Simulation summary

Formula & Symmetry & Functional & Result \\
\hline
Ag & - & GFN1-xTB (tight binding) & unit cell volume 75.62 Å³; number of atoms in the cell 4 \\
Al$_{5}$InAs$_{5}$P & Cm, no. 8 & GFN1-xTB (tight binding) & cell volume 533.1 Å³; number of formula units Z 2 \\